Mn4FePtNi4 (P4/m) | DFT-PBEsol (remark: without LO-TO splitting) | maximum zone-center phonon frequency (no LO-TO splitting) 288 1/cm